Simulation summary

Within DFT-PBE, Hf2Cd (space group I4/mmm) is found to have a conventional cell volume (6 atoms) of 132.0 Å³.
CuGa2AsTe2 (space group #22) was studied in PET-OMAD-S+D3(BJ) (machine-learned potential), where its unit cell volume equals 589.8 Å³ and its number of atoms in the cell equals 24.
LiGa2 (space group P6/mmm) was studied in DFT-PBEsol, where its volume of the conventional unit cell (3 atoms) equals 49.04 Å³.
Ni2MnGa (space group #139) was studied in DFT (r2SCAN), where its unit-cell volume equals 95.92 Å³ and its number of atoms in the cell equals 8.
BaLaNO (space group #160) was studied in PBEsol+D4, where its conventional cell volume (hexagonal axes) equals 229.4 Å³ and its number of formula units Z equals 3.
BaCu2InS4 (space group #121) was studied in SevenNet-0 (machine-learned potential), where its conventional cell volume (16 atoms) equals 369.7 Å³.
Within DFT-PBE, ScMn6Sn6 (space group #191) is found to have a cell volume of 226.5 Å³ and a number of formula units Z of 1.
Cs2GeBr6 (space group #225) was studied in hybrid DFT (HSE06), where its unit cell volume equals 1328 Å³ and its number of atoms in the cell equals 36.
Mn2P (space group #194) was studied in hybrid DFT (HSE06), where its cell volume V equals 65.61 Å³ and its number of atoms in the cell equals 6.
RhP2O7 (space group #4) was studied in DFT (r2SCAN), where its cell volume equals 252.8 Å³ and its number of atoms in the cell equals 20.
Within DFT-PBEsol, AlYO3 (space group #156) is found to have a unit cell volume (Z = 1) of 59.32 Å³.
Tl2MnF6 (space group #225) was studied in r²SCAN+U, where its unit cell volume (Z = 4) equals 611.6 Å³ and its volume per atom equals 16.99 Å³.
rocksalt YN was studied in DFT (LDA), where its volume of the conventional unit cell equals 112.6 Å³ and its number of formula units Z equals 4.
SrPbIn2Al2Te8 (space group P422) was studied in hybrid DFT (HSE06), where its conventional cell volume (Z = 1) equals 487.4 Å³ and its volume per atom equals 34.81 Å³.
Within DFT (r2SCAN), EuSbBS4 (space group Pnma) is found to have a conventional cell volume (Z = 4) of 650.7 Å³.
NiS (space group #225) was studied in PET-OMAD-S (machine-learned potential), where its cell volume (8 atoms) equals 100.4 Å³ and its volume per atom equals 12.55 Å³.